r2SCAN run on ordered Cd0.5Zn0.5S [Pmn2_1] finished: C11 = 98.8 GPa, C12 = 55.7 GPa, C13 = 43.0 GPa, C22 = 108 GPa, C23 = 47.1 GPa, C33 = 111 GPa
HSE06 run on wurtzite BeO [P63mc], B on Be's site next to F on O's site (remark: B_Be–F_O(-3) can rearrange into a lower defect; B_Be–F_O can rearrange into a lower defect) finished: total magnetic moment in charge state -3 = 1 μ_B
r2SCAN run on YbMgGe [Pnma] finished: shear modulus μ = 42 GPa, Young's modulus = 101 GPa
r2SCAN run on Cu2MgSe2 [Pnnm] finished: bulk elastic modulus = 77 GPa
r2SCAN run on CaNi4P3 [P4/mmm] finished: shear modulus μ = 74.9 GPa, Young's modulus = 192 GPa, Poisson's ratio ν = 0.28, D_calc = 5.80 g/cc, bulk modulus of elasticity = 145 GPa, universal anisotropy index (5G_V/GR + KV/KR − 6) = 0.19
r²SCAN+rVV10 run on DyErCl6 [C2] (remark: 4f levels left out) finished: distance to the convex hull = 25 meV/atom, D_calc = 3.83 g/cc
r2SCAN run on YAuP2 [P4/nmm] finished: unscreened Drude plasma frequency ħω_p = 4.90 eV, minimum unscreened plasma energy over polarizations = 1.32 eV, lowest plasmon energy ħω_pl = 16.58 eV, fraction of incident sunlight absorbed by an opaque specimen = 46 %, visible light transmittance of a 10 nm film = 31 %, width of the hyperbolic frequency range = 0.71 eV
PBEsol run on Zn5NiO6 [C2/m], +4.5% shear strain between [100] and [010] finished: magnetic moment per atom = 0.17 μB/atom